Calculated properties

compound, method, remark, result
amorphous silicon oxynitride (N/(N+O) = 0.35), r2SCAN+rVV10, a learned potential made the glass, mean Born charge (N) -2.09 e; mean Born charge (O) -1.78 e; mean Born charge (Si) 3.22 e
a-As0.08Se0.92, r2SCAN+rVV10, a learned potential made the glass, mean Born charge (As) 1.58 e; mean Born charge (Se) -0.14 e